Computed values

DD-r2SCANH gives 4H-SiC a calculated E_gap of 3.5 eV. Experiment gives it a band gap of 3.26 eV (4H, below 5 K).

r2SCAN predicts that KRa4F10 [I4/m, tetragonal] has a calculated E_gap of 0.0 eV.